molybdenum triselenide (MoSe3) (Imma) was studied in vdW-DF-C09, where its volume of the unit cell (Z = 4) equals 359.3 Å³ and its volume per atom equals 22.46 Å³.